Calculated properties

Crystal; Space group; Method; Result
HfPd3In2; Cmmm, #65; r2SCAN; compression modulus 132 GPa
ordered Sr0.5Ca0.5Au2; P6/mmm, #191; HSE06; calculated bandgap 0.00 eV